According to r2SCAN+rVV10, monoclinic ordered Bi2Se0.5S2.5 [No. 12] has an energy above hull (E_hull) of 102 meV per atom, a cohesion energy of 3.18 eV per atom, a mass per unit volume of 6.36 g/cm³ and a spin-orbit-corrected formation energy per atom of -0.228 eV per atom.